DFT results

a photovoltaic cell's simulation (drift-diffusion, with HSE06's gap and AMSET on r2SCAN's bands) predicts that zinc telluride has a PCE under a 520 nm laser of 61.4 %, a FF (laser, λ = 520 nm) of 87 %, a short-circuit responsivity under a 520 nm laser of 411 mA/W and a V$_{oc}$ under 520 nm laser irradiation of 1.72 V.